DFT results

r²SCAN gives Be2FeRh (space group Fm-3m) a cell volume of 162.2 Å³, a number of formula units Z of 4 and a volume per atom of 10.14 Å³.
HSE06 gives Cd2MgS2Se (space group Cm) a unit cell volume (Z = 2) of 308.0 Å³.
r²SCAN gives C2Ca (space group P42/mnm) a unit cell volume (6 atoms) of 103.8 Å³.
PBEsol predicts that Al2Hf2Ir2MnPt (space group P-4m2) has a conventional cell volume of 120.9 Å³ and a number of formula units Z of 1.
PET-OMAD-S (machine-learned potential) gives WMo2Si6 (space group C222) a volume of the conventional unit cell of 238.4 Å³, a number of formula units Z of 2 and a volume per atom of 13.25 Å³.
PBEsol predicts that B2Co3Lu (space group P6/mmm) has a unit cell volume of 61.69 Å³ and a number of atoms in the cell of 6.
HSE06 gives AcRbS2 (space group P63/mmc) a volume of the unit cell of 264.3 Å³ and a number of atoms in the cell of 8.
PET-OMAD-S (machine-learned potential) gives AgCa2Pd2 (space group Immm) a unit cell volume (10 atoms) of 211.7 Å³.
r²SCAN gives Ir2SiTb2 (space group C2/c) a unit cell volume (20 atoms) of 394.6 Å³.
LDA gives SnPb2S3 (space group P-3m1) a conventional cell volume (6 atoms) of 144.3 Å³.
r2SCAN+SOC gives AgMgSr (space group P4/nmm) a cell volume of 171.4 Å³ and a number of atoms in the cell of 6.
PBE+U gives GdZn2Al (space group R-3m) a volume of the conventional unit cell (hexagonal axes, Z = 9) of 704.2 Å³ and a volume per atom of 19.56 Å³.